Simulation summary

When 2-nm TiN containing Cl-doped Σ5(210) grain boundaries is calculated with PBE with saddles, the base-10 logarithm of the lifetime in hours is 19.8, the energy of solution of a Cu atom is 1.90 eV and the copper migration energy is 1.44 eV.